Within DFT-r2SCAN, Bi2Hf6Ni (P-62m) is found to have a magnetic moment of 0.0 μB/atom. Within r²SCAN with HSE06 band edges, Vac(Ga) in defect chalcopyrite zinc gallium sulfide (Wyckoff position 2b at (0, 0, 0.5), most favourable chemical potential limit for the defect) (remark: further charges may be stable) is found to have a formation energy in the -3 charge state with the Fermi level at the valence band maximum of 8.54 eV. Within DFT-r2SCAN, CoRu3 (P-6m2) is found to have a B0 of 291 GPa. Ag2Cl6CuZn (P1) was studied in r²SCAN shifted to the HSE06 gap, where its theoretical absorption onset relative to the band gap equals 0.09 eV, its direct optical absorption onset E_onset at 10 μm⁻¹ equals 1.73 eV, its direct contribution to the absorption coefficient at 589 nm equals 12 per μm and its ideal solar cell efficiency for a 0.5 μm thick absorber with direct absorption only equals 27.3 %. Co3Ga16Gd4 (P4/mmm) was studied in DFT-r2SCAN, where its Gd 5d PDOS at EF (states/eV/Gd atom) equals 0.18, its Gd 4f PDOS at EF (states/eV/Gd atom) equals 0.027, its Co 3d PDOS at EF (states/eV/Co atom) equals 0.34, its Ga 4s PDOS at EF (states/eV/Ga atom) equals 0.020 and its Ga 4p PDOS at EF (states/eV/Ga atom) equals 0.11. C10H9NO (P21) was studied in r²SCAN+rVV10, where its average Bader volume per C atom equals 9.7 Å^3, its average Bader volume per H atom equals 5.9 Å^3, its average Bader volume per O atom equals 18.3 Å^3 and its average Bader volume per N atom equals 22.5 Å^3. InPd2Y (Fm-3m) was studied in DFT (LDA), where its volume equals 18 Å³ per atom. Within PET-OMat-S (machine-learned potential), Ga2LaMgNi2 (C2/m) is found to have a max. Γ phonon freq. (computed cell) of 299.7 1/cm. Within DFT-r2SCAN, neptunium-237 Mössbauer spectra of K2Np3O12Sc (C2/m) is found to have an average Mössbauer isomer shift (IS) referenced to NpAl2 of -69 mm/s. Within DFT-HSE06, Co4MgO8 (C2/m) is found to have a largest absolute integrated magnetization in any Co atomic sphere of 1.02 μ_B. Within DFT-r2SCAN, LiNpO3Rb (Cmcm) is found to have a ΔHf of -2.7 eV/atom. a (11-20)-oriented Al2CaPd4Y surface (P-6m2) (10.8 Å thin film) was studied in DFT-r2SCAN, where its density of states N(E) averaged over approximately EF ± 0.2 eV equals 0.511 states/eV per atom. Within a dielectric-dependent hybrid + SOC, the CaHfO3/K0.5Ag0.5TaO3 heterojunction on CaHfO3(001) (remark: this method failed a lab check: barrier for electrons) is found to have a CBO (K0.5Ag0.5TaO3 − CaHfO3) of -2.565 eV. Within DFT-r2SCAN, LaNbRuGe2 (I-4m2) is found to have a DOS at the Fermi level of 0.66 per eV per atom. monolayer PbI2 supported on Nb(110) was studied in r²SCAN+rVV10 (remark: the sheet didn't stay whole), where its work of separation without relaxation equals 2.467 J/m^2, its interfacial spacing equals 2.318 Å, its contact work function equals 4.680 eV and its vacuum-level shift ΔE_vac upon sheet adsorption equals -0.164 eV. Within DFT-r2SCAN, Ca2F6O4TeY4 (I4/mmm) is found to have a theoretical lowest direct bandgap of 2.82 eV. AgLa4Sc (P4/mmm) was studied in DFT-r2SCAN, where its La 5d PDOS at EF (states/eV/La atom) equals 0.89, its La 4f PDOS at EF (states/eV/La atom) equals 0.094, its Sc 3d PDOS at EF (states/eV/Sc atom) equals 0.91 and its Ag 4d PDOS at EF (states/eV/Ag atom) equals 0.049. Within DFT-HSE06, ClCs2F5Tc (I4mm) is found to have a theoretical band-gap energy of 4.2 eV. Within DFT-r2SCAN, SrB2C2 (I4/mcm) (remark: without LO-TO splitting) is found to have a highest-frequency Γ mode without LO–TO splitting of 1249 1/cm. BiBrMnSe2 (Pnma) was studied in r²SCAN+rVV10, where its convex hull distance ΔE_hull equals 0.0 meV/atom, its cohesive energy per atom equals 3.36 eV/atom, its theoretical density equals 6.53 g/cm³ and its formation energy E_f calculated with spin–orbit coupling (SOC) equals -0.732 eV/atom. Within r²SCAN shifted to the HSE06 gap, FrH4Rh (C2/c) is found to have a static index of refraction (electronic only) of 2.05, an optical dielectric constant of 4.21, a real part of the complex refractive index at 589 nm of 2.39, a long-wavelength refractive-index anisotropy of 0.530, a birefringence Δn at 589 nm of 1.196 and a direct optical absorption onset E_onset at 1 μm⁻¹ of 2.22 eV. Nb3RuTa4 (P4/mmm) was studied in DFT-r2SCAN (remark: metallic, and in good metals electrons carry most of the heat), where its B/G ratio equals 3.16, its longitudinal sound velocity equals 4.74 km/s, its transverse wave speed cT equals 2.24 km/s, its average sound velocity equals 2.52 km/s, its Debye temp. equals 289 K and its κL,min equals 0.76 W/m-K. Within DFT-r2SCAN, BaLaP2Pd2 (P-3m1) (remark: metallic, and in good metals electrons carry most of the heat) is found to have a κel at 300 K from the Wiedemann–Franz relation of 30 W/m-K, a B/G ratio of 2.22, a longitudinal sound velocity of 4.57 km/s, a transverse wave speed cT of 2.42 km/s, an average sound velocity of 2.71 km/s, a Debye temp. of 285 K and a κL,min of 0.65 W/m-K. Within r²SCAN+rVV10, C2H10Li2N2O8S2 (C2/c) is found to have a ∂Eg/∂p of 155 meV/GPa, a theoretical band gap volume deformation potential of -5.45 eV, a theoretical direct-gap volume deformation potential aV of -5.51 eV and a bulk modulus B of 35.2 GPa. Within HSE12s, a (010)-oriented MgTe3Zn2 surface (Cc) (13.2 Å thin film) is found to have a theoretical minimum direct band gap of 2.832 eV. Within DFT-r2SCAN, Al11NiTi4 (P4mm) (remark: the magnetic order is undecided) is found to have a magnetic moment of 0.0 μB/atom. Within DFT-r2SCAN, Cu3Mg3Rh2 (Pmmm) is found to have a dNN(Cu–Cu) of 2.54 Å, a shortest Mg–Cu bond length of 2.59 Å and a shortest Mg–Rh bond length of 2.59 Å. body-centered tetragonal indium metal was studied in r²SCAN, Reuss's bound at 300 K, where its B0 equals 36 GPa. Measurements on it find a bulk modulus of 41.6 GPa (tetragonal, single crystal, 298 K, Reuss value from single-crystal elastic constants). InLa2Te (Cmcm) was studied in r²SCAN+rVV10, where its elastic constant C44 equals 17.2 GPa, its elastic constant C55 equals 61.9 GPa and its elastic constant C66 equals 18.7 GPa. Within DFT-r2SCAN, cupric tungstate (P-1) is found to have a CBM effective mass of 5.50 m_e. Within DFT-PBEsol, B4VY (Pbam) is found to have an electrical resistivity at 300 K of 40 uOhm cm. Within DFT-HSE06, Ni(W) in 2H-tungsten(IV) selenide (remark: further charges may be stable) is found to have an ε(+/0) − Ev of 0.16 eV, an Ec − ε(+/0) of 1.36 eV, an ε(0/-) − Ev of 0.64 eV, an Ec − ε(0/-) of 0.88 eV, an ε(-/2-) − Ev of 1.35 eV and an Ec − ε(-/2-) of 0.17 eV.